With PBE+U, we obtain for NiV₂P₂O₁₀ in P2₁/c, monoclinic (remark: other calculations of this phase find no net moment) a total magnetic moment of 4.00 μB/formula unit.
Calculations on K₄As₂O₇Br₂ in C2, monoclinic with DFT-r2SCAN yield a total magnetic moment of 0.00 μB/formula unit.
Calculations on Sc₂ZrO₅ in Pnma, orthorhombic with DFT-HSE06 yield a total magnetic moment of 0.00 μB/formula unit.
With r2SCAN+U, we obtain for LiMn2(PO4)2·2H2O in P1 a total magnetic moment of 0.00 μB/formula unit.
Calculations on Mn₂MoIn in Fm-3m, cubic with DFT-PBEsol yield a total magnetic moment of 1.0 μB/formula unit.
With DFT-r2SCAN, we obtain for Hf6Ti7B16 in Imm2 a total magnetic moment of 0.00 μB/formula unit.
Calculations on NaTl₂CrF₆ in Fm-3m, cubic with r2SCAN+U (remark: the magnetic order is undecided) yield a total magnetic moment of 3.0 μB/formula unit.
Calculations on CePtSi in I4₁md, tetragonal with DFT-r2SCAN (remark: the magnetic order is undecided) yield a total magnetic moment of 0.00 μB/formula unit.
Calculations on CuNiTeO₆ in P4₂nm, tetragonal with r2SCAN+U yield a total magnetic moment of 0.00 μB/formula unit.
With optB86b-vdW, we obtain for BiGaO₃ in R3c, rhombohedral a total magnetic moment of 0.00 μB/formula unit.
Calculations on Pd4H3 in Pm-3m with DFT (LDA) yield a total magnetic moment of 0.00 μB/formula unit.
Calculations on Co₂PdP in Cmcm, orthorhombic with DFT-r2SCAN yield a total magnetic moment of 2.26 μB/formula unit.